With PBEsol, we obtain for L12 ScPd3 (space group Pm-3m, no. 221) a conventional cell volume of 61.32 Å³, a number of atoms in the cell of 4 and a volume per atom of 15.33 Å³.

Calculations on RuNi4Al5 (space group P4/mmm) with r²SCAN+rVV10 yield a unit cell volume (Z = 1) of 120.3 Å³ and a volume per atom of 12.03 Å³.

Calculations on InBAl2P4 (space group Pmm2) with GFN1-xTB (tight binding) yield a cell volume V of 158.9 Å³ and a number of formula units Z of 1.

Calculations on Cs3SbTe3 (space group R3m, no. 160) with PBEsol yield a conventional cell volume (hexagonal axes) of 948.0 Å³ and a number of formula units Z of 3.

Calculations on AlGa2B3N6 (space group Cm, no. 8) with PET-OMat-S (machine-learned potential) yield a unit-cell volume of 207.3 Å³, a number of atoms in the cell of 24 and a volume per atom of 8.638 Å³.

With r2SCAN, we obtain for BiInO3 (bismuth indate) (space group R3c, no. 161) a cell volume (hexagonal axes) of 434.8 Å³, a number of formula units Z of 6 and a volume per atom of 14.49 Å³.

With PET-OMAD-S (machine-learned potential), we obtain for Hf2Zr3VN6 (space group P3m1, no. 156) a unit cell volume of 132.4 Å³ and a number of atoms in the cell of 12.

With r2SCAN, we obtain for Y3AuZn2Ga3 (space group P-62m, no. 189) a unit cell volume of 179.8 Å³ and a number of formula units Z of 1.

With PBE, we obtain for La2Ru (space group Pnnm, no. 58) a unit-cell volume (6 atoms) of 193.1 Å³.

Calculations on Co2NbGe2 (space group P4/mbm, no. 127) with r2SCAN yield a volume of the conventional unit cell of 130.9 Å³, a number of atoms in the cell of 10 and a volume per atom of 13.09 Å³.

With r2SCAN, we obtain for LiZrNiAl (space group F-43m, no. 216) a cell volume (Z = 4) of 230.1 Å³.

Calculations on YCuIn (space group P-62m, no. 189) with PBEsol yield a cell volume (Z = 3) of 182.8 Å³.

With LDA, we obtain for BaSrTi2O6 (BST50) (space group Cm, no. 8) a unit-cell volume (20 atoms) of 239.1 Å³ and a volume per atom of 11.95 Å³.

Calculations on hexagonal molybdenum phosphide with PBEsol yield a conventional cell volume of 28.32 Å³, a number of atoms in the cell of 2 and a volume per atom of 14.16 Å³.

With r2SCAN, we obtain for Cd3SeTe2 (space group Imm2, no. 44) a conventional cell volume of 396.3 Å³ and a number of formula units Z of 2.

Calculations on Zr2Fe12As7 (space group Pm, no. 6) with r2SCAN yield a unit cell volume of 299.0 Å³ and a number of formula units Z of 1.

Calculations on CdHgPbSe3 (space group P-6, no. 174) with PBE yield a cell volume (Z = 1) of 170.5 Å³ and a volume per atom of 28.42 Å³.

Calculations on SrAl2ZrO6 (space group I-42m, no. 121) with PBEsol yield a unit cell volume of 202.1 Å³, a number of formula units Z of 2 and a volume per atom of 10.11 Å³.

With PBEsol, we obtain for TiBiRu2O6 (space group R3) a unit-cell volume (hexagonal axes) of 345.7 Å³, a number of formula units Z of 3 and a volume per atom of 11.52 Å³.

With MACE-MPA-0 (machine-learned potential), we obtain for Ni4Zn (space group R-3m) a unit cell volume (hexagonal axes, Z = 3) of 170.6 Å³.

Calculations on CsDyCdSe3 (space group Cmcm, no. 63) with LAK yield a unit cell volume of 791.0 Å³, a number of formula units Z of 4 and a volume per atom of 32.96 Å³.

Calculations on ScAg2Zn (space group I-4m2, no. 119) with r2SCAN yield a unit-cell volume (Z = 2) of 139.8 Å³.

Calculations on Cd5Hg2Se7 (space group R3m) with SevenNet-l3i5 (machine-learned potential) yield a unit cell volume (hexagonal axes) of 1269 Å³ and a number of atoms in the cell of 42.

With SevenNet-l3i5 (machine-learned potential), we obtain for Al3AgSn (space group Cm, no. 8) a unit cell volume of 191.8 Å³ and a number of atoms in the cell of 10.